{"formula": "Na₂ZnSi₂S₆", "sg": "Cc", "xc": "DFT (r2SCAN)", "hole mass (at 14° from the normal to the ab plane) [m_e]": 2.1, "hole mass (along b) [m_e]": 2.6, "hole mass (at 14° from a) [m_e]": 4.1}
{"formula": "Ca[B(OH)4]2", "sg": "P-1", "xc": "r2SCAN+rVV10", "hole mass (at 7° from [10−1]) [m_e]": 5.9, "hole mass (at 15° from [101]) [m_e]": 16}
{"formula": "RbNaAsH", "sg": "P3m1", "xc": "r2SCAN+rVV10", "hole mass (in the ab plane) [m_e]": 1.3, "hole mass (along c) [m_e]": 2.9}
{"formula": "TlCuPuS₃", "sg": "Cmcm", "xc": "DFT (r2SCAN)", "hole mass (along c) [m_e]": 1.2, "hole mass (along a) [m_e]": 5.6}